Computed values

r²SCAN+rVV10 run on Sn6SbTe3Se2 (C2/m, No. 12) finished: convex hull distance ΔE_hull = 39 meV per atom, atomization energy per atom = 3.31 eV per atom, density of states at the Fermi energy = 0.34 per eV per atom, Sommerfeld parameter γ from the bare DOS at EF = 9.5 mJ/(mol K²), ρ = 6.49 g cm⁻³, formation energy with SOC = -0.255 eV per atom
r²SCAN+rVV10 run on Yb2ZnSe4 (Fd-3m, No. 227) finished: convex hull distance ΔE_hull = 95 meV per atom, atomization energy per atom = 3.95 eV per atom, density of states at the Fermi energy = 0.38 per eV per atom, Sommerfeld parameter γ from the bare DOS at EF = 6.23 mJ/(mol K²), ρ = 6.71 g cm⁻³, formation energy with SOC = -1.549 eV per atom
r2SCAN run on CaPtGeSi (Cmcm, No. 63) finished: convex hull distance ΔE_hull = 0.0 meV per atom, atomization energy per atom = 4.94 eV per atom, density of states at the Fermi energy = 0.35 per eV per atom, Sommerfeld parameter γ from the bare DOS at EF = 3.32 mJ/(mol K²), ρ = 7.20 g cm⁻³, formation energy with SOC = -0.859 eV per atom
r²SCAN+rVV10 run on Y4AuTe2S (P2/m) finished: convex hull distance ΔE_hull = 48 meV per atom, atomization energy per atom = 5.24 eV per atom, density of states at the Fermi energy = 0.55 per eV per atom, Sommerfeld parameter γ from the bare DOS at EF = 10.40 mJ/(mol K²), ρ = 6.62 g cm⁻³, formation energy with SOC = -1.595 eV per atom